Calculated properties

[rVV10] SnY4SbS2 [P2/m]: calculated band-gap energy = 0.0 eV
[r2SCAN] PtNaIO6 [P-31c]: Pt 5d electron count per atom (filled states) = 7.6, mean energy of the filled platinum 5d states measured from the valence band edge = -3.48 eV, I 5p electron count per atom (filled states) = 1.5, mean energy of the filled iodine 5p states measured from the valence band edge = -6.77 eV, O 2p electron count per atom (filled states) = 4.9, mean energy of the filled oxygen 2p states measured from the valence band edge = -3.26 eV
[r2SCAN] ScNb2Pd9 [I4/mmm]: V_zz at the Sc nucleus = -1.51 ×10²¹ V/m², quadrupole asymmetry parameter for scandium = 0.00, size of the Sc NMR quadrupolar coupling C_Q = 8.01 MHz, highest NQR transition frequency for Sc = 1.72 MHz, V_zz at the Nb nucleus = -4.33 ×10²¹ V/m², quadrupole asymmetry parameter for niobium = 0.00
[r2SCAN] Zr2HfCa3N6 [C2/m]: C44 = 138 GPa, C55 = 149 GPa, C66 = 129 GPa, C15 = 3.6 GPa, C25 = 7.7 GPa, C35 = 11.4 GPa
[PET-OMat, harmonic, on a structure that the potential relaxed and DFT didn't] FeCuBaO3 [P4/nmm]: lowest Γ-point optical phonon frequency from a machine-learned potential (negative if imaginary) = 58 1/cm, MLIP highest zone-center phonon frequency without the non-analytical correction = 629 1/cm, lowest cell-doubling zone-boundary phonon frequency (MLIP, imaginary modes shown as negative) = 34 1/cm, most negative phonon frequency (MLIP, 0 if no imaginary modes) = 0 1/cm, phonon ω_max (MLIP) = 640 1/cm, average vibrational frequency calculated with a machine-learned force field = 267 1/cm
[r2SCAN] Ag2Pd2Ca3 [Cmmm]: V_zz at the Pd nucleus = 9.26 ×10²¹ V/m², quadrupole asymmetry parameter for palladium = 0.74, size of the Pd NMR quadrupolar coupling C_Q = 148 MHz, highest NQR transition frequency for Pd = 40.8 MHz, V_zz at the Ag nucleus = -9.89 ×10²¹ V/m², quadrupole asymmetry parameter for silver = 0.06
[r2SCAN+rVV10] Rb2SrYbAs2 [P-4m2]: distance to the convex hull = 53 meV atom⁻¹, cohesive energy per atom = 2.96 eV atom⁻¹, mass density = 4.43 g/cm3, formation energy with SOC = -0.953 eV atom⁻¹
[r2SCAN shifted to the HSE06 gap] ZnAl2Se4 [Fd-3m]: linear absorption coefficient (direct transitions, 589 nm) = 0.00 per μm, ideal solar cell efficiency η (thickness L = 0.5 μm, direct absorption) = 9.7 %
[r2SCAN+rVV10] Zn2NiSr8 [C2/m]: magnetization M = 0.0 Bohr magnetons per atom
[r2SCAN] AlGa2In3Sb6 [P3m1]: volume = 32 Å³ per atom
[r2SCAN] CuPdSr [Imma]: unscreened Drude ħω_p = 3.70 eV, lowest bare plasma energy over all polarisations = 3.60 eV, lowest plasmon energy = 7.90 eV, Q_LSP (−ε′/ε″) at 633 nm = 0.18, solar absorptance α_s (opaque) = 40 %, visible light transmittance of a 10 nm film = 31 %
[r2SCAN+rVV10] HfSnS3 [Pnma]: max. phonon frequency = 338 1/cm, first moment of the normalized phonon density of states = 189 1/cm, Debye characteristic temperature from the first moment of the phonon spectrum = 362 K, largest gap in the phonon spectrum = 22 1/cm, zero-point vibrational energy = 35.1 meV atom⁻¹, isochoric specific heat capacity (298 K) = 0.291 J/(g K)
[r2SCAN] RbCs5F6 [C2/m]: nearest-neighbour bond length d(Rb–F) = 2.88 Å, nearest-neighbour bond length d(Cs–F) = 2.97 Å
[r2SCAN] GaWMn2 [Fm-3m]: unscreened Drude ħω_p = 3.57 eV, lowest plasmon energy = 19.74 eV, solar absorptance α_s (opaque) = 50 %, visible light transmittance of a 10 nm film = 24 %, average interband contribution to Im(ε) in the 800–2500 nm range = 22
[r2SCAN] WYB4 [Pbam]: hole effective mass along the c axis = 0.16 mₑ, a-axis hole effective mass = 0.91 mₑ, effective hole mass parallel to b = 2.5 mₑ
[r2SCAN] ordered Ga0.75Al0.25P [P-43m]: slope of the CB edge energy vs. temperature at room temperature in a fixed cell = -0.17 meV/K, ZPR_c at fixed lattice constants = -38 meV, fixed-lattice ΔE_CBM(300 K) = -71 meV
[r2SCAN] D019 Ir3Mo: C11 = 654 GPa, C12 = 217 GPa, C13 = 212 GPa, C33 = 710 GPa, C44 = 173 GPa
[r2SCAN] Heusler YPd2Pb [Fm-3m]: small-sphere absorption in water over the 400–700 nm range = 24 μm²/μm³, small-sphere absorption in water over the 700–1350 nm range = 6.0 μm²/μm³
[HSE06] laurionite-type BaOHI, iodine vacancy: E(1+/0) - E_VBM = 4.03 eV, E_CBM - E(1+/0) = 1.25 eV, E(0/1−) - E_VBM = 4.84 eV, E_CBM - E(0/1−) = 0.43 eV
[r2SCAN] Nb2W3Si3C8 [P3m1], Ga substituting for Si (site 1 of 3), 16.7% Ga: cell parameter a = 3.204 Å, c = 22.31 Å, ΔV/V (per-atom volumes) = 1.284 %
[HSE06] Na4Au2BiSb [Amm2]: calculated band-gap energy = 0.7 eV
[Boltzmann equation in the hybrid HSE06] CuGd2RbS4 [Cmcm] (remark: without scattering by spins): κ_ph anisotropy ratio (max/min, 300 K, HSE06-BTE) = 1.86, lattice contribution to the thermal conductivity at room temperature, minimized over direction (Boltzmann equation, HSE06 hybrid functional) = 2.03 W m⁻¹ K⁻¹, average lattice thermal conductivity at room temperature (HSE06) = 2.64 W m⁻¹ K⁻¹
[r2SCAN, harmonic] Ni4Zr3Si4 [Immm]: maximum phonon frequency (r2SCAN) = 414 1/cm, lowest r2SCAN vibrational frequency among modes that double the unit cell (negative for an imaginary mode) = 88 1/cm, r2SCAN ratio of the top to the bottom of the first phonon gap (1 if gapless) = 1.03, harmonic ρc_v(298 K) from r2SCAN = 2.58 MJ/(m³·K)
[r2SCAN+SOC] ordered In0.5Al0.5P [P-4m2], electrons: maximum S²σ/τ at room temperature for abs(S) ≥ 100 μV/K = 12 ×10¹⁰ W/(m K² s), maximum S²σ/τ at 600 K for abs(S) ≥ 100 μV/K = 42 ×10¹⁰ W/(m K² s)
[r2SCAN] Cu5La [F-43m]: bulk modulus K = 106 GPa
[r2SCAN] Pt6Ba2GeSb [R-3m]: Drude plasma frequency = 3.46 eV, v_F,rms = 5.27 ×10⁵ m/s, ρ_0λ product = 23.3 ×10⁻¹⁶ Ω m², minimum unscreened plasma frequency = 2.20 eV, ħω_p (max) = 3.95 eV, resistivity × MFP along the best axis = 18.2 ×10⁻¹⁶ Ω m²
[HSE06+SOC] TaO2 [Pbca], electrons: thermopower at 900 K for a doping level of 1e+18 cm⁻³ = -209 μV/K, thermopower at 900 K for a doping level of 1e+19 cm⁻³ = -240 μV/K, thermopower at 900 K for a doping level of 1e+20 cm⁻³ = -186 μV/K, thermopower at 900 K for a doping level of 1e+21 cm⁻³ = -60 μV/K
[r2SCAN] Ir3MgB4 [Cmcm]: density of states at the Fermi energy including spin-orbit interaction = 0.17 per eV per atom, cohesive energy with SOC = 6.02 eV atom⁻¹
[r2SCAN] Al2AuMg6 [P-62m]: Au 5d electron count per atom (filled states) = 9.8, occupied Au 5d band center relative to the Fermi level = -5.39 eV, Al 3p electron count per atom (filled states) = 3.4, occupied Al 3p band center relative to the Fermi level = -2.60 eV
[r2SCAN with HSE06 band edges] ordered AgBSe0.5S1.5 [C2], beryllium substituting for boron: E(0/1−) - E_VBM = 0.18 eV, E_CBM - E(0/1−) = 2.56 eV
[rVV10] C6H2Br4 [P21/c]: average distance from the Br site to the atoms in its nearest-neighbour shell = 1.918 Å
[r2SCAN+U shifted to the HSE06 gap] RbCeSn2Br8 [P-1]: long-wavelength refractive index = 1.84, electronic dielectric constant = 3.39, refractive index n (λ = 589 nm) = 1.89, Δn(λ → ∞) = 0.072, birefringence at 589 nm = 0.084, Abbe number = 25